## K4PdAs2(11-20) surface in R-3m, rhombohedral, d_slab = 8.3 Å
DFT-r2SCAN results
work function φ: 2.75 eV

## Cs2RbNbTe4 in I-42m, tetragonal
r²SCAN+SOC results
depth of the split-off band below the valence-band maximum: 0.39 eV
valence-band spin-splitting energy: 0.00 meV
valence-band spin-splitting strength α_v: 0.10 eV Å
SOC-induced conduction-band spin splitting: 0.00 meV
conduction band spin splitting parameter α_c: 0.06 eV Å

## Nb6C3N in R3, rhombohedral
DFT-r2SCAN results
ħω_p (intraband, unscreened): 3.27 eV
lowest principal unscreened plasma frequency: 3.02 eV
lowest plasmon energy ħω_pl: 19.77 eV
α_s (opaque sample): 43 %
luminous transmittance T_lum for a 10 nm thin film: 19 %
spectral width of the hyperbolic regime: 0.00 eV

## WMn4Al3 in P4/mmm
DFT-r2SCAN results
450 nm reflectance: 50 %
550 nm reflectance: 50 %
633 nm reflectance: 55 %
650 nm reflectance: 56 %

## Sr2IrSbN in P4/mmm, tetragonal
r²SCAN+rVV10 results
mean Sr Bader volume: 19.0 Å3
mean Ir Bader volume: 27.6 Å3
mean Sb Bader volume: 41.8 Å3
mean N Bader volume: 13.3 Å3

## cubic C(110) contacted by ZrSi2(001)
r²SCAN+rVV10 with HSE06 band edges results
remark: this method failed a lab check: a barrier's change between two metals on one substrate
Schottky barrier height for electrons: 4.42 eV
Schottky barrier height for holes: 0.89 eV

## CoNiAl3 in P3m1, trigonal
DFT-r2SCAN results
computed band gap: 0.00 eV

## Hf2Ga2Al in Fdd2, orthorhombic
DFT-r2SCAN results
CIELAB lightness L*: 76
CIELAB red-green coordinate a*: 0.00
CIELAB b*: 3
CIELAB chroma C*: 3

## YTe5 in Cmcm, orthorhombic
r²SCAN+rVV10 results
shortest Te–Te bond length: 2.73 angstrom
Y–Te nearest-neighbor distance: 3.10 angstrom

## Rb2SbB3O8 in P2_1/c, monoclinic, F_O, 4e position (0.05, 0.65, 0.71), grown under conditions most conducive to this defect
r²SCAN with HSE06 band edges results
defect formation energy at the valence band maximum (q = +1): -2.28 eV
defect formation energy at the valence band maximum (q = 0): 1.68 eV
defect formation energy at the valence band maximum (q = -1): 5.00 eV

## NaInGeS4 in I-4, tetragonal
MACE-MPA-0+D3(BJ) (machine-learned potential) results
ΔE_f: -0.72 eV atom⁻¹

## TaRh2Ga in P4/mmm
DFT-PBEsol results
cell volume per atom: 14.4 Å³ per atom

## C14H12S6 in C2/c
r²SCAN+rVV10 results
second-order elastic constant C46: 0.4 GPa

## TaFe2Pt in P4/mmm, tetragonal
DFT (LDA) results
magnetic moment: 0.64 μ_B/atom

## LaAgW2O8 in P-1, triclinic
r²SCAN shifted to the HSE06 gap results
direct optical absorption onset E_onset at 1 μm⁻¹: 3.48 eV
computed absorption edge offset above E_g: 0.35 eV
direct optical absorption onset E_onset at 10 μm⁻¹: 4.02 eV
α_dir(589 nm): 0.00 per μm
ideal solar cell efficiency η (thickness L = 0.5 μm, direct absorption): 1.1 %

## La3Ga4Ge in I4/mcm, tetragonal
DFT-r2SCAN results
unsigned quadrupole coupling constant (QCC) of Ge: 9.83 MHz
highest zero-field quadrupole resonance frequency of the Ge nuclei: 1.64 MHz

## Hf5Zn3 in P4/mmm, tetragonal
DFT-r2SCAN results
ΔE_f: -0.21 eV atom⁻¹

## VZn in P2_1/m, monoclinic, at the lattice parameters of VCu
DFT-PBEsol results
density of electronic states g(E) within roughly 0.2 eV on either side of the Fermi level: 0.827 states/eV per atom
directionally averaged bare plasma frequency: 4.726 eV
ρ × λ (directional average): 7.908 10⁻¹⁶ Ω m²

## Sr5Se4S in I4/mmm, tetragonal
r²SCAN+rVV10 results
bulk modulus B: 48 GPa

## SrAu2Ga2Sn in P-3m1, trigonal
DFT-r2SCAN results
second-order elastic constant C11: 105 GPa
second-order elastic constant C12: 67.2 GPa
second-order elastic constant C13: 43.8 GPa
second-order elastic constant C33: 60.3 GPa
second-order elastic constant C44: 14.5 GPa
second-order elastic constant C14: 3.6 GPa

## Ba2BiInO6 in Fm-3m, cubic
r²SCAN+SOC results
r2SCAN-calculated gap including spin-orbit effects: 0.11 eV

## MnIr2Ga8 in C2/m, monoclinic
DFT-r2SCAN results
4p-projected electron count per Ga site in the occupied bands: 2.0
DOS-weighted average of E − E_F over occupied Ga 4p states: -3.95 eV

## CsGaP in C2/m, monoclinic
DFT-HSE06 results
computed band gap: 0.91 eV

## GaSiAsSe in P3m1, trigonal, absolute temperature 600 K
r²SCAN+rVV10 results
grain-interior phonon thermal conductivity parallel to a at 100 nm grain size: 9.6 W/(m·K)
lattice thermal conductivity along the b axis within a single 100 nm grain: 9.6 W/(m·K)
single-grain lattice thermal conductivity κ_l (c axis, 100 nm grain): 0.56 W/(m·K)